DFT results

We ran CHGNet 0.3.0 (machine-learned potential) on perovskite-type LaRh3B and found that its unit-cell volume is 78.95 Å³, its number of formula units Z is 1 and its volume per atom is 15.79 Å³.
We ran r2SCAN+U on CoGa2O5 [#12] and found that its unit cell volume is 340.8 Å³ and its number of formula units Z is 4.
When In2Po5 [#12] is calculated with DFT-LDA, the unit cell volume is 498.4 Å³, the number of atoms in the cell is 14 and the volume per atom is 35.60 Å³.
When NaRe3As2 [C2/m] is calculated with r2SCAN meta-GGA, the conventional cell volume is 443.8 Å³ and the number of formula units Z is 4.
We ran GFN1-xTB (tight binding) on ScGa3N4 [#221] and found that its conventional cell volume is 77.79 Å³, its number of formula units Z is 1 and its volume per atom is 9.724 Å³.
We ran DFT (PBEsol) on CoNiTi2O6 [R3] and found that its unit-cell volume (hexagonal axes, 30 atoms) is 296.7 Å³.
We ran DFT-LDA on K2N2Cl [#12] and found that its volume of the conventional unit cell is 211.4 Å³ and its number of atoms in the cell is 10.
When AgTeCl3F3 [#42] is calculated with DFT (PBEsol), the cell volume (Z = 4) is 798.6 Å³.
We ran DFT (PBEsol) on fluorite-type CoSi2 and found that its unit cell volume (12 atoms) is 150.0 Å³.
We ran r2SCAN meta-GGA on SrAu10In2 [#69] and found that its unit cell volume (52 atoms) is 1051 Å³.
We ran r2SCAN meta-GGA on RbSrTe4 [#125] and found that its volume of the conventional unit cell (Z = 2) is 466.1 Å³.
When V2O5 [#135] is calculated with r2SCAN+rVV10, the cell volume V is 772.2 Å³ and the number of formula units Z is 8.
We ran r2SCAN meta-GGA on Sc2Pt2Al [#71] and found that its cell volume V (Z = 2) is 182.1 Å³ and its volume per atom is 18.21 Å³.
When Ga3AlPAs3 [P3m1] is calculated with optB88-vdW, the volume of the unit cell is 185.5 Å³, the number of formula units Z is 1 and the volume per atom is 23.19 Å³.
When Na4CrO5 [#79] is calculated with r2SCAN+U, the volume of the conventional unit cell is 237.4 Å³, the number of formula units Z is 2 and the volume per atom is 11.87 Å³.
We ran OFR2 on hexagonal Pd2Ge [P-62m] and found that its volume of the conventional unit cell (9 atoms) is 133.3 Å³ and its volume per atom is 14.81 Å³.